At the SevenNet-0+D3(BJ) (machine-learned potential) level, chalcopyrite MgSiN2 shows a conventional cell volume of 168.6 Å³ and a number of formula units Z of 4. At the r²SCAN level, Cd1 Co1 Ni2 [No. 123] shows a conventional cell volume (4 atoms) of 51.07 Å³. At the SCAN level, Ag3 Rh1 [No. 221] shows a conventional cell volume of 64.43 Å³ and a number of formula units Z of 1. At the r²SCAN level, pyrite-type RhTe2 shows a conventional cell volume (12 atoms) of 274.6 Å³. At the r²SCAN level, inverse Heusler Fe2CoGa shows a conventional cell volume (Z = 4) of 188.0 Å³. At the r²SCAN level, Mg1 N4 Si1 Sr3 [No. 52] shows a conventional cell volume (36 atoms) of 570.6 Å³. According to r2SCAN+rVV10, K1 Mn1 Se3 Zr1 [No. 63] has a conventional cell volume of 593.0 Å³, a number of atoms in the cell of 24 and a volume per atom of 24.71 Å³. At the r²SCAN level, O8 V3 W1 [No. 65] shows a conventional cell volume of 248.4 Å³ and a number of atoms in the cell of 24. According to revPBE+D3, Lu1 Si1 [No. 63] has a conventional cell volume of 152.7 Å³ and a number of atoms in the cell of 8. At the MACE-MPA-0+D3(BJ) (machine-learned potential) level, CaCdGeP2 [P63mc] shows a conventional cell volume (Z = 2) of 227.4 Å³ and a volume per atom of 22.74 Å³. According to r²SCAN, Mo1 Pd1 V2 [No. 129] has a conventional cell volume (Z = 2) of 114.1 Å³. At the r²SCAN level, C2 Hf4 In1 Se1 [No. 187] shows a conventional cell volume of 133.8 Å³ and a number of formula units Z of 1. At the PBE level, Cu1 Li1 Pd2 [No. 225] shows a conventional cell volume of 217.0 Å³ and a number of atoms in the cell of 16. According to PBEsol, Fe1 H1 Se2 [No. 62] has a conventional cell volume (Z = 4) of 227.8 Å³ and a volume per atom of 14.24 Å³. At the PBEsol level, Mg1 N1 Sb1 Si1 [No. 156] shows a conventional cell volume (4 atoms) of 78.21 Å³ and a volume per atom of 19.55 Å³. According to PBEsol, LiAgPtSn [F-43m] has a conventional cell volume (16 atoms) of 261.3 Å³ and a volume per atom of 16.33 Å³.